Computed values

We ran r2SCAN meta-GGA on the (211) face of Cu4BaS4 (I4/m, #87) and found that its surface formation energy is 0.41 J m⁻².
We ran HSE06 hybrid DFT on Ag2Al2STeSe2 (C2) (-1% biaxial strain in the (001) plane) and found that its theoretical direct band gap is 2.367 eV.
When SrNpBr6 (R-3) is calculated with r2SCAN+U, the Np-site μ_spin magnitude (incl. SOC) is 2.84 μB and the net spin moment with SOC is 2.88 μB per formula unit.
When C6H13NO4 (P2/c, #13) is calculated with r2SCAN+rVV10 shifted to the HSE06 gap, the photon energy hν at the 1 per micron onset of direct absorption is 5.40 eV, the theoretical energy difference ΔE (absorption onset minus band gap) is 0.44 eV, the photon energy hν at the 10 per micron onset of direct absorption is 6.62 eV, the α_direct at λ = 589 nm is 0.00 per μm and the limiting efficiency of a 0.5-micrometre-thick solar cell based on the direct absorption spectrum is 0.0 %.
When indium monosulfide (InS) (Immm, #71) is calculated with r2SCAN+rVV10, the theoretical hydrostatic deformation potential of the lowest direct gap (dE/d ln V) is -3.21 eV and the hydrostatic bulk modulus is 41.0 GPa.
We ran r2SCAN meta-GGA on potassium monofluorophosphate (K2PO3F) (Pnma, #62) and found that its electron Fröhlich coupling constant is 4.39, its conduction-band polaron binding energy is 172 meV, its effective mass of the electron polaron is 1.6 m_e, its α_h is 12.1 and its effective longitudinal optical phonon frequency is 37 meV.
When Sc4SnC2Bi (P-6m2, #187) is calculated with r2SCAN meta-GGA, the shortest Sc–C bond length is 2.28 angstrom, the shortest Sc–Sn bond length is 3.14 angstrom and the shortest Sc–Bi bond length is 3.20 angstrom.
We ran DFT (PBEsol) on NaCsCl2 (P4/nmm, #129) and found that its lowest optical-branch frequency at the BZ center (negative for an imaginary mode) is 27.28 cm^-1, its average ε_∞ is 2.497, its static refractive index n(0) averaged over directions is 1.580 and its double refraction (n_e − n_o) is 0.004.
When a hydrogen interstitial defect in Al3AsP2 (Cmc2_1, #36) is calculated with the study of a defect in HSE06 (with r2SCAN+rVV10's lattice and size correction), the donor level below the CBM (HSE06) is 1.39 eV, the HSE06 defect acceptor level above the VBM is 1.18 eV, the distance of the deepest charge transition level from the closer band edge, calculated with HSE06 is 1.18 eV and the HSE06 formation energy of H_i⁺ at the VBM (H2 gas reference) is 1.00 eV.
When TaNbAu4 (Cmmm) is calculated with r2SCAN meta-GGA, the elastic constant C44 is 70.4 GPa, the elastic constant C55 is 49.3 GPa and the elastic constant C66 is 70.0 GPa.
We ran MACE-MPA-0 (machine-learned potential) on Co3ZrGe2Si2 (Pm, #6) and found that its E_form is -0.33 eV per atom.
When PbRhZrLi (F-43m, #216) is calculated with PET-OMat-S (machine-learned potential), the V/N is 17.7 Å³ per atom.
When a fluorine-for-oxygen substitution in ZnTiB2O6 (P2_1/c, #14) (4e Wyckoff site, (x, y, z) = (0.06, 0.67, 0.9)) is calculated with r2SCAN with HSE06 band edges (remark: further charges may be stable), the 300 K emission peak width (FWHM) for capture of a VBM hole by the 0 charge state is 0.69 eV.
We ran r2SCAN meta-GGA on CoScSi3 (I4mm, #107) and found that its hyperbolic bandwidth is 0.00 eV and its absorptive part ε_2 of the interband dielectric function averaged from 800 to 2500 nm is 35.
We ran r2SCAN with spin–orbit coupling on electrons as charge carriers in antimony pentoxide (Sb2O5) (C2/c, #15) and found that its thermoelectric power at 600 K and a carrier density of 1e+18 cm⁻³ is -410 uV/K, its thermoelectric power at 600 K and a carrier density of 1e+19 cm⁻³ is -220 uV/K and its thermoelectric power at 600 K and a carrier density of 1e+20 cm⁻³ is -75 uV/K.
We ran r2SCAN meta-GGA on Au2ZnSnS3Te (Cm) and found that its ρ_calc is 6.649 g cm⁻³, its average nearest-neighbor distance is 2.407 angstrom, its lattice parameter a is 8.226 angstrom, its b-axis length is 7.889 angstrom, its c-axis length is 7.407 angstrom and its β (conventional cell) is 123.6 °.